compound; space group; case; method; DMFT plasma frequency from the optical conductivity below 0.5 eV [eV]
lithium manganese telluride (LiMn3Te4); Pm-3m; double counting: fixed, bands: r2scan, kelvin: 600, wavelength: 5000; r2SCAN+DMFT at 600 K with no U on the anions and a fixed double counting, paramagnetic, from the conductivity under 0.5 eV; 2.61